Calculated properties

At the r2SCAN+U+rVV10 level, C14H26Mo2N3NaO17 [P1, no. 1] shows a mean Bader basin volume (Na) of 8.4 Å³, a mean Bader basin volume (Mo) of 10.1 Å³, a mean Bader basin volume (C) of 6.5 Å³, a mean Bader basin volume (O) of 17.0 Å³, a mean Bader basin volume (N) of 8.6 Å³ and a mean Bader basin volume (H) of 4.4 Å³.